{"formula": "rhombohedral CaBa2B6O12", "sg": "R-3c", "xc": "r²SCAN", "electron Frohlich coupling": 2.98, "electron polaron binding [meV]": 158, "electron polaron mass [m_e]": 1.1, "hole Frohlich coupling": 8.12, "mean longitudinal polar phonon [meV]": 51}